Computed values

PBEsol+D3(BJ) run on AuCdI3 in C2/m finished: average volume per atom = 31 A^3/atom
DFT-HSE06 run on Mg2InSbN4 in Pmn21, C on N's site, site 2a at 0 0.35 0.1 finished: (2+/3+) CTL above the VBM = 1.07 eV, (2+/3+) CTL below the CBM = 1.18 eV, (1-/0) CTL above the VBM = 1.75 eV, (1-/0) CTL below the CBM = 0.49 eV
WC run on BaCdNaSb in P-43m (remark: doubtful: it includes the strain energy of another functional's geometry) finished: energy relative to the F-43m ordering = 118.2 meV atom⁻¹
DFT-r2SCAN run on Ag5MgSbO6 in P-31c finished: root-mean-square displacement of Ag along one axis at 0 K = 0.043 Å, root-mean-square displacement of Mg along one axis at 0 K = 0.052 Å, root-mean-square displacement of Sb along one axis at 0 K = 0.030 Å, root-mean-square displacement of O along one axis at 0 K = 0.055 Å
DFT-PBEsol run on W2Nb3Ni in Pmmm, on the lattice of W2Mo3Ni finished: near-Fermi-level density of states (DOS, window half-width ≈ 0.2 eV) = 0.867 states/eV per atom
r2SCAN+rVV10 shifted to the HSE06 gap run on Sr2Sb2O2Te3 in C2/m finished: calculated E_onset − E_g = 0.51 eV, energy at which direct absorption first reaches 10 per micrometre = 1.38 eV, photovoltaic efficiency limit of a 0.5 μm film from direct optical transitions = 12.3 %
r2SCAN+rVV10 run on Rb₂Se (110) [Fm-3m] on a CuInS₂ (110) [I-42d] substrate finished: work of interfacial separation = 0.821 J m-2, shortest film–substrate distance = 2.57 Å, interface dipole potential = -2.40 eV
r2SCAN+rVV10 run on HgZnSe2 in Pna21, at 300 K finished: lattice thermal conductivity along the a axis = 0.71 W/(m·K), phonon thermal conductivity along b = 0.79 W/(m·K), LTC along the c-axis = 0.79 W/(m·K)